DFT results

Compound	Space group	Functional	Result
SnPb3Hg2S6	P3m1	r2SCANh	volume of the unit cell (Z = 1) 289.8 Å³; volume per atom 24.15 Å³
MgPbTeSe	P-1	DFT (r2SCAN)	unit cell volume (Z = 2) 221.0 Å³